Computed values

[r²SCAN] PbSr2Na2O5 in #2: formation energy per atom = -2.06 eV/atom